Simulation summary

Zn5S2Se2Te (space group R3m) by PBEsol => unit cell volume (hexagonal axes, 30 atoms) 663.3 Å³
molybdenum trioxide (space group Cc) by r2SCAN (remark: doubtful) => unit cell volume 215.2 Å³, number of formula units Z 4
Mg3In2Se6 (space group R3) by PBEsol => unit cell volume (hexagonal axes, 33 atoms) 910.2 Å³, volume per atom 27.58 Å³
ScTi3 (space group Pmmn) by PBEsol => unit cell volume 145.1 Å³, number of atoms in the cell 8
MgSnCl6 (space group P312) by PBEsol => unit cell volume (Z = 1) 182.8 Å³
Ta4ReNi4Os (space group P4/mmm) by PBE => unit cell volume 144.6 Å³, number of atoms in the cell 10
In2Al3AsBi4 (space group R3m) by r2SCAN+SOC => unit cell volume (hexagonal axes, 30 atoms) 982.4 Å³
Tl2TiF6 (space group P-3m1) by PBEsol => unit cell volume (Z = 1) 142.7 Å³, volume per atom 15.85 Å³
HInO2 (space group Pa-3) by WC => unit cell volume 151.2 Å³, number of formula units Z 4
alpha-cristobalite SiO2 (space group P43212) by PBEsol (remark: doubtful) => unit cell volume (12 atoms) 175.4 Å³
Ti6Mn9Ga2Si (space group R-3m) by r2SCAN => unit cell volume (hexagonal axes, Z = 3) 768.4 Å³
NiAl3 (space group Pnma) by PET-OMat-S (machine-learned potential) => unit cell volume (Z = 4) 234.9 Å³